Computed values

crystal, space group, functional, result
B4 K2 O7, P-1, r²SCAN+D3, unit-cell volume 609.4 Å³; number of formula units Z 4
HgCd2SeTe2, I-4m2, WC, unit-cell volume 380.0 Å³; number of formula units Z 2
Ba2 La1 O6 Sb1, Fm-3m, hybrid DFT (HSE06), unit-cell volume 646.5 Å³; number of formula units Z 4
NiCo2O3, P-3m1, r²SCAN+rVV10, unit-cell volume (Z = 1) 55.26 Å³; volume per atom 9.210 Å³